MACE-MPA-0 (machine-learned potential) gives LuNbO4 (space group C2/m) a cell volume V of 366.3 Å³ and a number of formula units Z of 4. PET-OMat-S (machine-learned potential) predicts that In2TeS (space group R-3m) has a unit cell volume (hexagonal axes) of 323.4 Å³ and a number of atoms in the cell of 12. DFT-PBEsol predicts that NaCu3S2 (space group R-3m) has a conventional cell volume (hexagonal axes, 18 atoms) of 290.4 Å³. MACE-MPA-0 (machine-learned potential) gives RuSn2 (space group I4/mcm) a unit-cell volume (12 atoms) of 237.8 Å³. r²SCAN+rVV10 gives C10H9NO (space group P21) a unit cell volume of 385.1 Å³ and a number of atoms in the cell of 42. MACE-MPA-0 (machine-learned potential) predicts that A15 V3Ir has a unit cell volume of 107.4 Å³ and a number of atoms in the cell of 8. SCAN gives Na2Ti3O7 (space group P21/m) a cell volume of 287.0 Å³, a number of formula units Z of 2 and a volume per atom of 11.96 Å³. DFT (LDA) gives Au (space group Im-3m) a volume of the conventional unit cell of 33.57 Å³ and a number of atoms in the cell of 2. DFT-PBEsol gives LiTaO3 (space group R-3c) a unit cell volume (hexagonal axes, Z = 6) of 317.9 Å³. r²SCAN-L gives Al4N3P (space group Cm) a unit cell volume (Z = 2) of 198.8 Å³ and a volume per atom of 12.43 Å³. DFT-r2SCAN predicts that Mn2RuAl2 (space group I4/mmm) has a volume of the unit cell of 140.2 Å³ and a number of atoms in the cell of 10. DFT-PBEsol predicts that Ba2LaTaO6 (space group R-3) has a cell volume (hexagonal axes, 30 atoms) of 475.6 Å³ and a volume per atom of 15.85 Å³. DFT-PBE gives RuRh3 (space group Pm-3m) a unit cell volume of 56.50 Å³ and a number of atoms in the cell of 4. DFT-r2SCAN gives InGaAl2O6 (space group R3m) a unit cell volume (hexagonal axes) of 308.8 Å³ and a number of formula units Z of 3. DFT-HSE06 predicts that Hf4NiPd7Pb4 (space group P-43m) has a volume of the conventional unit cell of 288.1 Å³, a number of formula units Z of 1 and a volume per atom of 18.01 Å³. DFT-HSE06 gives NaO (space group C2/m) a cell volume V (8 atoms) of 109.9 Å³ and a volume per atom of 13.73 Å³. DFT-PBEsol gives MnCo (space group R-3m) (remark: not the ground state; doubtful) a volume of the conventional unit cell (hexagonal axes) of 60.33 Å³ and a number of formula units Z of 3. DFT-r2SCAN predicts that orthorhombic Gd2Mo3O12 has a unit cell volume (Z = 4) of 1163 Å³. DFT-PBE gives KPt2Ge2 (space group I4/mmm) a volume of the conventional unit cell (Z = 2) of 232.6 Å³. DFT-r2SCAN gives Mg7Ga (space group Fm-3m) a conventional cell volume (Z = 4) of 689.9 Å³. DFT-r2SCAN gives SbSI (space group Pnma) a volume of the conventional unit cell (12 atoms) of 382.4 Å³ and a volume per atom of 31.87 Å³. DFT (LDA) gives Ba2CdIn (space group Fm-3m) a volume of the conventional unit cell (16 atoms) of 552.2 Å³. r²SCAN+rVV10 predicts that Ti2NbO (space group Cmmm) has a unit cell volume of 108.9 Å³ and a number of atoms in the cell of 8. DFT-HSE06 predicts that NaBaAgTiS4 (space group I-4) has a unit-cell volume of 397.9 Å³, a number of formula units Z of 2 and a volume per atom of 24.87 Å³. DFT-PBEsol gives CdZn2SeTe2 (space group P2) a conventional cell volume of 150.1 Å³ and a number of formula units Z of 1. DFT-PBEsol gives Ti5Ni2PdSi8 (space group Pm) a unit cell volume of 221.6 Å³, a number of atoms in the cell of 16 and a volume per atom of 13.85 Å³. PBE+U predicts that CrP2O7 (space group P21) has a cell volume of 259.2 Å³ and a number of atoms in the cell of 20. PET-OMat-S (machine-learned potential) gives hexagonal GaP a conventional cell volume (4 atoms) of 83.61 Å³. DFT-PBEsol gives Ta3V3N4 (space group P4mm) a unit cell volume of 107.3 Å³ and a number of formula units Z of 1. DFT-PBEsol gives Cu3CdZn2O6 (space group P3m1) a volume of the conventional unit cell (Z = 1) of 144.3 Å³. r²SCAN+rVV10 predicts that RhZrSbSe5 (space group P-1) has a unit cell volume (16 atoms) of 408.0 Å³ and a volume per atom of 25.50 Å³. r²SCAN+rVV10+SOC gives Li7TaO6 (space group R3) a unit cell volume (hexagonal axes, 42 atoms) of 380.8 Å³.